Computed values

r²SCAN with HSE06 band edges run on Zn2As2O7 (space group C2/c, No. 15), Eu atom occupying a Zn lattice site, 8f (0.16, 0.32, 0.17) finished: zero-phonon transition energy for hole capture by the q = 0 defect = 3.13 eV, structural relaxation energy after a defect of charge 0 captures a hole = 0.53 eV, mean phonon energy ħω for hole capture at q = 0 = 68 meV, Huang–Rhys factor (lower bound) for hole capture in the 0 charge state = 7.8, classical NMP hole-capture barrier (initial charge state 0) = 3.18 eV, luminescence band maximum for radiative capture of a hole by the defect with charge 0 = 2.60 eV
r²SCAN with HSE06 band edges run on y-Y2Si2O7, O vacancy defect, Wyck. 4f, x/a = 0.33, y/b = 0.08, z/c = 0.59 (remark: further charges may be stable) finished: zero-phonon transition energy for hole capture by the q = +1 defect = 3.61 eV, structural relaxation energy after a defect of charge +1 captures a hole = 3.06 eV, mean phonon energy ħω for hole capture at q = +1 = 40 meV, Huang–Rhys factor (lower bound) for hole capture in the +1 charge state = 76.3, classical NMP hole-capture barrier (initial charge state +1) = 0.02 eV
r²SCAN with HSE06 band edges run on Zn2Si2AsP3 (space group C2, No. 5), Si-on-Zn antisite defect finished: zero-phonon transition energy for hole capture by the q = +1 defect = 1.26 eV, structural relaxation energy after a defect of charge +1 captures a hole = 0.30 eV, mean phonon energy ħω for hole capture at q = +1 = 37 meV, Huang–Rhys factor (lower bound) for hole capture in the +1 charge state = 8.2, classical NMP hole-capture barrier (initial charge state +1) = 0.76 eV, luminescence band maximum for radiative capture of a hole by the defect with charge +1 = 0.96 eV
r²SCAN with HSE06 band edges run on Nb2Li6O7 (space group P-1, No. 2), O vacancy defect, lattice site 2i, frac. coords [0.0, 0.48, 0.23] (remark: further charges may be stable; By its imaginary polar vibration the perfect crystal would distort at 0 K, and these numbers are for the undistorted form) finished: zero-phonon transition energy for hole capture by the q = -1 defect = 1.03 eV, structural relaxation energy after a defect of charge -1 captures a hole = 0.72 eV, mean phonon energy ħω for hole capture at q = -1 = 59 meV, Huang–Rhys factor (lower bound) for hole capture in the -1 charge state = 12.2, classical NMP hole-capture barrier (initial charge state -1) = 0.03 eV
r²SCAN with HSE06 band edges run on Cu2MgO4 (space group I41/a), interstitial Cu (remark: further charges may be stable) finished: zero-phonon transition energy for hole capture by the q = +1 defect = 1.29 eV, structural relaxation energy after a defect of charge +1 captures a hole = 0.22 eV, mean phonon energy ħω for hole capture at q = +1 = 36 meV, Huang–Rhys factor (lower bound) for hole capture in the +1 charge state = 6.0, classical NMP hole-capture barrier (initial charge state +1) = 1.31 eV, luminescence band maximum for radiative capture of a hole by the defect with charge +1 = 1.07 eV
r²SCAN with HSE06 band edges run on MgCaP2O7 (space group P-1, No. 2), Li atom occupying a Ca lattice site (remark: further charges may be stable) finished: zero-phonon energy for electron capture at a centre of charge 0 = 5.39 eV, dFC (electron capture, initial charge state 0) = 1.59 eV, mean energy of the phonons coupled to electron capture by a center of charge 0 = 76 meV, Huang–Rhys factor (lower bound) for electron capture in the 0 charge state = 20.8, classical electron capture barrier for charge state 0 = 2.28 eV, PL peak position for radiative electron capture by the 0 charge state = 3.80 eV
r²SCAN with HSE06 band edges run on SnS2O6 (space group P2_1/c, No. 14), Sn self-interstitial (remark: further charges may be stable) finished: zero-phonon energy for electron capture at a centre of charge +3 = 4.01 eV, dFC (electron capture, initial charge state +3) = 1.07 eV, mean energy of the phonons coupled to electron capture by a center of charge +3 = 58 meV, classical electron capture barrier for charge state +3 = 2.02 eV, PL peak position for radiative electron capture by the +3 charge state = 2.94 eV, FWHM at 300 K of the luminescence from electron capture by a centre of charge +3 = 0.65 eV
r²SCAN with HSE06 band edges run on Li2Mg2(SO4)3 (space group Pbcn), N on O's site, site 8d at 0.18 0.17 0.74 finished: zero-phonon energy for electron capture at a centre of charge 0 = 4.72 eV, dFC (electron capture, initial charge state 0) = 1.61 eV, mean energy of the phonons coupled to electron capture by a center of charge 0 = 96 meV, Huang–Rhys factor (lower bound) for electron capture in the 0 charge state = 16.7, classical electron capture barrier for charge state 0 = 1.50 eV, PL peak position for radiative electron capture by the 0 charge state = 3.11 eV
r²SCAN with HSE06 band edges run on KAsF6 (space group R-3m, No. 166), S atom occupying a F lattice site (remark: further charges may be stable) finished: zero-phonon transition energy for hole capture by the q = -1 defect = 5.77 eV, structural relaxation energy after a defect of charge -1 captures a hole = 1.32 eV, mean phonon energy ħω for hole capture at q = -1 = 53 meV, Huang–Rhys factor (lower bound) for hole capture in the -1 charge state = 25.1, classical NMP hole-capture barrier (initial charge state -1) = 3.76 eV, luminescence band maximum for radiative capture of a hole by the defect with charge -1 = 4.45 eV
r²SCAN with HSE06 band edges run on RbZr2P3O12 (space group R-3c, No. 167), O vacancy defect, 36f (0.03, 0.2, 0.9) finished: zero-phonon transition energy for hole capture by the q = +1 defect = 3.47 eV
r²SCAN with HSE06 band edges run on FeSbSe (space group P2_1/c, No. 14), Cl atom occupying a Se lattice site finished: zero-phonon transition energy for hole capture by the q = 0 defect = 0.59 eV, structural relaxation energy after a defect of charge 0 captures a hole = 0.15 eV, mean phonon energy ħω for hole capture at q = 0 = 29 meV, Huang–Rhys factor (lower bound) for hole capture in the 0 charge state = 5.2, classical NMP hole-capture barrier (initial charge state 0) = 0.31 eV, luminescence band maximum for radiative capture of a hole by the defect with charge 0 = 0.43 eV
r²SCAN with HSE06 band edges run on Mo3Lu2O12 (space group Pbcn, No. 60), Cl atom occupying an O lattice site, 8d: 0.17, 0.36, 0.21 finished: zero-phonon transition energy for hole capture by the q = 0 defect = 3.94 eV, structural relaxation energy after a defect of charge 0 captures a hole = 1.22 eV, mean phonon energy ħω for hole capture at q = 0 = 69 meV, classical NMP hole-capture barrier (initial charge state 0) = 1.52 eV, luminescence band maximum for radiative capture of a hole by the defect with charge 0 = 2.72 eV, luminescence band width at 300 K for capture of a hole by the defect with charge 0 = 0.73 eV
r²SCAN+rVV10 with HSE06 band edges run on C7H10Al3FNO12P3 (space group P-1, No. 2), O vacancy defect, lattice site 2i, frac. coords [0.35, 1.0, 0.81] finished: zero-phonon transition energy for hole capture by the q = 0 defect = 2.91 eV, structural relaxation energy after a defect of charge 0 captures a hole = 1.69 eV, mean phonon energy ħω for hole capture at q = 0 = 77 meV, Huang–Rhys factor (lower bound) for hole capture in the 0 charge state = 22.0, classical NMP hole-capture barrier (initial charge state 0) = 0.22 eV, luminescence band maximum for radiative capture of a hole by the defect with charge 0 = 1.22 eV
HSE run on ordered Hf0.75Ti0.25O2 (space group P-1, No. 2), Ti self-interstitial finished: zero-phonon energy for electron capture at a centre of charge +4 = 2.61 eV, dFC (electron capture, initial charge state +4) = 1.13 eV, mean energy of the phonons coupled to electron capture by a center of charge +4 = 74 meV, PL peak position for radiative electron capture by the +4 charge state = 1.48 eV, FWHM at 300 K of the luminescence from electron capture by a centre of charge +4 = 0.72 eV
r²SCAN with HSE06 band edges run on PtMgSr3O6 (space group R-3c, No. 167), O vacancy defect (remark: further charges may be stable) finished: zero-phonon energy for electron capture at a centre of charge +1 = 3.06 eV, dFC (electron capture, initial charge state +1) = 0.94 eV, mean energy of the phonons coupled to electron capture by a center of charge +1 = 50 meV, Huang–Rhys factor (lower bound) for electron capture in the +1 charge state = 19.0, classical electron capture barrier for charge state +1 = 1.20 eV, PL peak position for radiative electron capture by the +1 charge state = 2.12 eV
r²SCAN+rVV10 with HSE06 band edges run on ordered Mg0.2Cd0.8Se (space group I-4, No. 82), Mg vacancy defect (remark: further charges may be stable) finished: zero-phonon energy for electron capture at a centre of charge -1 = 0.90 eV, dFC (electron capture, initial charge state -1) = 0.48 eV, mean energy of the phonons coupled to electron capture by a center of charge -1 = 13 meV, Huang–Rhys factor (lower bound) for electron capture in the -1 charge state = 36.5, classical electron capture barrier for charge state -1 = 0.09 eV, PL peak position for radiative electron capture by the -1 charge state = 0.42 eV
r²SCAN with HSE06 band edges run on ScAl7N8 (space group Cm), interstitial N finished: zero-phonon transition energy for hole capture by the q = -1 defect = 3.02 eV, structural relaxation energy after a defect of charge -1 captures a hole = 0.87 eV, mean phonon energy ħω for hole capture at q = -1 = 87 meV, Huang–Rhys factor (lower bound) for hole capture in the -1 charge state = 10.0, classical NMP hole-capture barrier (initial charge state -1) = 1.33 eV, luminescence band maximum for radiative capture of a hole by the defect with charge -1 = 2.15 eV
r²SCAN+rVV10 with HSE06 band edges run on Mo2ZrO8 (space group C2/m, No. 12), O self-interstitial finished: zero-phonon energy for electron capture at a centre of charge +1 = 2.85 eV, dFC (electron capture, initial charge state +1) = 1.50 eV, mean energy of the phonons coupled to electron capture by a center of charge +1 = 65 meV, Huang–Rhys factor (lower bound) for electron capture in the +1 charge state = 22.9, PL peak position for radiative electron capture by the +1 charge state = 1.35 eV
r²SCAN+rVV10 with HSE06 band edges run on ordered CdSe0.25S0.75 (space group Pmn2_1, No. 31), S self-interstitial finished: zero-phonon energy for electron capture at a centre of charge +1 = 1.52 eV, dFC (electron capture, initial charge state +1) = 0.44 eV, mean energy of the phonons coupled to electron capture by a center of charge +1 = 28 meV, Huang–Rhys factor (lower bound) for electron capture in the +1 charge state = 15.4, classical electron capture barrier for charge state +1 = 0.67 eV, PL peak position for radiative electron capture by the +1 charge state = 1.08 eV
r²SCAN with HSE06 band edges run on BeSeO3·H2O (space group P212121), O vacancy, site 4a at 0.23 0.42 0.14 (remark: further charges may be stable) finished: zero-phonon energy for electron capture at a centre of charge +2 = 3.51 eV, dFC (electron capture, initial charge state +2) = 1.70 eV, mean energy of the phonons coupled to electron capture by a center of charge +2 = 61 meV, Huang–Rhys factor (lower bound) for electron capture in the +2 charge state = 27.6, classical electron capture barrier for charge state +2 = 0.48 eV, PL peak position for radiative electron capture by the +2 charge state = 1.81 eV
HSE run on GaInZnO4 (space group R3m, No. 160), Bi atom occupying a Ga lattice site (remark: further charges may be stable) finished: zero-phonon energy for electron capture at a centre of charge +1 = 1.57 eV, dFC (electron capture, initial charge state +1) = 0.80 eV, mean energy of the phonons coupled to electron capture by a center of charge +1 = 72 meV, Huang–Rhys factor (lower bound) for electron capture in the +1 charge state = 11.2, classical electron capture barrier for charge state +1 = 0.19 eV, PL peak position for radiative electron capture by the +1 charge state = 0.78 eV
HSE run on rutile TiO2 (space group P42/mnm), Si on O's site finished: zero-phonon transition energy for hole capture by the q = +3 defect = 3.15 eV, structural relaxation energy after a defect of charge +3 captures a hole = 0.85 eV, mean phonon energy ħω for hole capture at q = +3 = 85 meV, Huang–Rhys factor (lower bound) for hole capture in the +3 charge state = 10.1, classical NMP hole-capture barrier (initial charge state +3) = 1.56 eV, luminescence band maximum for radiative capture of a hole by the defect with charge +3 = 2.30 eV
r²SCAN+rVV10 with HSE06 band edges run on Sn2Cd2AsP3 (space group C2, No. 5), O atom occupying an As lattice site (remark: further charges may be stable) finished: zero-phonon transition energy for hole capture by the q = -1 defect = 0.69 eV, structural relaxation energy after a defect of charge -1 captures a hole = 0.24 eV, mean phonon energy ħω for hole capture at q = -1 = 25 meV, classical NMP hole-capture barrier (initial charge state -1) = 0.20 eV, luminescence band maximum for radiative capture of a hole by the defect with charge -1 = 0.45 eV, luminescence band width at 300 K for capture of a hole by the defect with charge -1 = 0.27 eV
HSE run on cubic CaF2, F vacancy defect finished: zero-phonon transition energy for hole capture by the q = 0 defect = 7.61 eV, structural relaxation energy after a defect of charge 0 captures a hole = 1.95 eV, mean phonon energy ħω for hole capture at q = 0 = 38 meV, Huang–Rhys factor (lower bound) for hole capture in the 0 charge state = 50.8, classical NMP hole-capture barrier (initial charge state 0) = 4.11 eV, luminescence band maximum for radiative capture of a hole by the defect with charge 0 = 5.66 eV
r²SCAN with HSE06 band edges run on SnYF7 (space group P2_1/c, No. 14), Sn-on-Y antisite defect finished: zero-phonon transition energy for hole capture by the q = 0 defect = 4.98 eV, structural relaxation energy after a defect of charge 0 captures a hole = 1.71 eV, mean phonon energy ħω for hole capture at q = 0 = 58 meV, Huang–Rhys factor (lower bound) for hole capture in the 0 charge state = 29.4, classical NMP hole-capture barrier (initial charge state 0) = 1.56 eV, luminescence band maximum for radiative capture of a hole by the defect with charge 0 = 3.27 eV
r²SCAN with HSE06 band edges run on triclinic WO3 (space group P-1), N on O's site, site 2i at 0.22 0.03 1.01 finished: zero-phonon energy for electron capture at a centre of charge 0 = 1.55 eV, dFC (electron capture, initial charge state 0) = 0.97 eV, mean energy of the phonons coupled to electron capture by a center of charge 0 = 74 meV, Huang–Rhys factor (lower bound) for electron capture in the 0 charge state = 13.1, classical electron capture barrier for charge state 0 = 0.08 eV
HSE run on 2H-WS2 (space group P63/mmc), Ni on W's site finished: zero-phonon energy for electron capture at a centre of charge 0 = 0.92 eV, dFC (electron capture, initial charge state 0) = 0.08 eV, PL peak position for radiative electron capture by the 0 charge state = 0.85 eV, FWHM at 300 K of the luminescence from electron capture by a centre of charge 0 = 0.15 eV
r²SCAN+rVV10 with HSE06 band edges run on ErPrH2Cl4 (space group P-6m2, No. 187), Cl vacancy defect, Wyckoff position 2h (1/3, 2/3, 0.37) (remark: further charges may be stable) finished: zero-phonon transition energy for hole capture by the q = 0 defect = 3.32 eV, mean phonon energy ħω for hole capture at q = 0 = 70 meV, luminescence band maximum for radiative capture of a hole by the defect with charge 0 = 2.64 eV
r²SCAN with HSE06 band edges run on bixbyite In2O3 (space group Ia-3), S on O's site (remark: further charges may be stable) finished: zero-phonon energy for electron capture at a centre of charge +1 = 1.46 eV, dFC (electron capture, initial charge state +1) = 1.04 eV, mean energy of the phonons coupled to electron capture by a center of charge +1 = 48 meV, Huang–Rhys factor (lower bound) for electron capture in the +1 charge state = 21.6, classical electron capture barrier for charge state +1 = 0.04 eV
r²SCAN with HSE06 band edges run on benitoite-type BaSi4O9, Cl atom occupying an O lattice site, 12l Wyckoff site, x = 0.11, y = 0.44, z = 0.11 finished: zero-phonon transition energy for hole capture by the q = -1 defect = 4.01 eV, structural relaxation energy after a defect of charge -1 captures a hole = 1.92 eV, mean phonon energy ħω for hole capture at q = -1 = 61 meV, Huang–Rhys factor (lower bound) for hole capture in the -1 charge state = 31.3, classical NMP hole-capture barrier (initial charge state -1) = 0.57 eV, luminescence band maximum for radiative capture of a hole by the defect with charge -1 = 2.10 eV
r²SCAN+rVV10 with HSE06 band edges run on MgCd3Se4 (space group P-43m), interstitial Se finished: zero-phonon energy for electron capture at a centre of charge +1 = 1.62 eV, dFC (electron capture, initial charge state +1) = 0.28 eV, mean energy of the phonons coupled to electron capture by a center of charge +1 = 24 meV, Huang–Rhys factor (lower bound) for electron capture in the +1 charge state = 11.6, classical electron capture barrier for charge state +1 = 1.61 eV, PL peak position for radiative electron capture by the +1 charge state = 1.34 eV
r²SCAN with HSE06 band edges run on Ga4MgO7 (space group C2/c, No. 15), Ga vacancy defect, 8f (0.12, 0.44, 0.71) finished: zero-phonon transition energy for hole capture by the q = -2 defect = 2.39 eV, classical NMP hole-capture barrier (initial charge state -2) = 0.03 eV